Calculated properties

Formula, Space group, Functional, Range-separation parameter [Å⁻¹]
gamma-InSe, R3m, a fit to the RPA's screening (on r2SCAN's bands), 1.16
ordered In0.75Al0.25N, Pmn21, a fit to the RPA's screening (on r2SCAN's bands), 1.33
Ge4SiS6, Cc, a fit to the RPA's screening (on r2SCAN's bands), 1.20
HgCdTe2, Pbam, a fit to the RPA's screening (on r2SCAN's bands), 1.15
ordered AgAlTe0.5Se1.5, C2, a fit to the RPA's screening (on r2SCAN's bands), 1.20
Cs8Zn3BeTi4O16, P1, a fit to the RPA's screening (on r2SCAN's bands), 1.31
anti-Ruddlesden-Popper Sr4P2O, I4/mmm, a fit to the RPA's screening (on r2SCAN's bands), 1.21
BiAg3F6, P21/c, a fit to the RPA's screening (on r2SCAN's bands), 1.36
MgBeO2, I-42d, a fit to the RPA's screening (on r2SCAN's bands), 1.45